Calculated properties

[PBE+D3(BJ)] GeSSe (space group P2/m), sheet, 3 layers: cleavage energy = 0.38 J/m2
[r2SCAN+rVV10] Ge4Te3Se (space group R3m): density = 5.92 g/cm³, energy above competing phases = 47 meV/atom, cohesive energy = 3.37 eV/atom